Computed values

According to DFT-r2SCAN, the Ti-Fe-Pd compound Ti2FePd in P4/mmm, tetragonal has a mean imaginary dielectric constant ε₂ due to interband transitions at wavelengths of 800 to 2500 nm of 43.